First-principles data

Calculations on triclinic Cl3 H1 O3 S2 (P-1) with r2SCAN+D4 yield a net magnetic moment of 0.00 μB/formula unit.
Calculations on tetragonal Te4 Zr1 (P4/mcc) with r2SCAN+rVV10 yield a net magnetic moment of 0.00 μB/formula unit.
Calculations on srilankite ZrTi$_2$O$_6$ with r²SCAN yield a net magnetic moment of 0.00 μB/formula unit.
Calculations on tetragonal Fe2 K3 O8 Si2 (P-4) with PBE yield a net magnetic moment of 0.00 μB/formula unit.